Calculated properties

Within r2SCAN+rVV10, La3SbSe2 (Immm) is found to have an atomic volume of 30.4 Å3/atom.